Simulation summary

compound & symmetry & system & functional & bulk modulus [GPa] & lab value \\
\hline
U3O8 & Cmmm & - & r²SCAN+U & 182 & - \\
ZnIr4Gd & Cmmm & - & r2SCAN & 208 & - \\
BiCd2VO6 & Cmc21 & - & r2SCAN & 104 & - \\
Mo2TaTi & P4mm & - & PBEsol & 205 & - \\
RbKCl2 & P4/mmm & - & PET-OMAD-S (machine-learned potential) & 17 & K0.5Rb0.5Cl (alloy, rock salt, Fm-3m): bulk modulus = 16.9 GPa (300 K, adiabatic, from single-crystal constants, resonance) \\
Co2ZrSi2 & Fmmm & - & PET-OMAD-S (machine-learned potential) & 182 & - \\
KPF6 & R-3 & - & r²SCAN+rVV10 & 28 & KPF6 (phase not stated): bulk modulus = 15 GPa \\
CsAu & Pm-3m & - & PET-OMAD-S (machine-learned potential) & 15 & - \\
CuMgP & P63/mmc & - & PBEsol & 91 & - \\
GaAl2N3 & I4/mmm & - & PBEsol & 254 & - \\
Sc2AsP & P4/mmm & - & LDA & 104 & - \\
Ge3C & P-4m2 & - & PET-OMAD-S (machine-learned potential) & 103 & - \\
Sn2CuPd & P-3m1 & - & PBEsol & 106 & - \\
rock-salt SrS & Fm-3m & -1% uniaxial strain along [001] & PBEsol & 55 & unstrained SrS (Fm-3m): bulk modulus = 58 GPa \\
Al2Zn2Lu & Cmmm & - & r2SCAN & 86 & - \\
YbRbI3 & Pnma & - & r²SCAN+rVV10 & 17 & - \\
Ag4Mg4Sb3As & P-43m & - & PBEsol & 69 & - \\
Nb3As3I2Br & Cm & - & MACE-MPA-0 (machine-learned potential) & 29 & - \\
GaAl2NAs2 & I-4m2 & - & PBEsol & 94 & - \\
ZnCdTe2 & P-4m2 & - & PBEsol & 45 & - \\
BP & P-3m1 & - & r2SCAN & 167 & BP (F-43m): bulk modulus = 173 GPa \\
Hg2PtCa & Cmcm & - & r2SCAN & 75 & - \\
TiSiN2O & Cm & - & MACE-MPA-0 (machine-learned potential) & 97 & - \\
HgRbCl3 & Pm-3m & - & r²SCAN+rVV10 & 37 & - \\
CsCl-type PdMg & - & - & r2SCAN & 104 & - \\
L12 Pd3La & - & - & PBEsol & 131 & - \\
AlB2-type LuB2 & - & - & PBEsol & 188 & - \\
TaHfC & R3m & - & PBEsol & 197 & - \\
TaUFrO6 & P21 & - & r2SCAN & 88 & - \\
SnNa2F6 & P42/mnm & - & r²SCAN+rVV10 & 40 & - \\
AlRu2Si & P4/mmm & 1 + 1 superlattice & SevenNet-0 (machine-learned potential) & 242 & - \\
NbAlC & R3m & - & PET-MAD-S 1.6 (machine-learned potential) & 161 & - \\